Computed values

PET-MAD run on cubic Hf3 N4 Sc1 in Pm-3m, temperature: 1600 finished: spread in axial thermal expansivity (largest minus smallest) from 300 to 1600 K, by molecular dynamics with a foundation-model potential = 0.0 10⁻⁶/K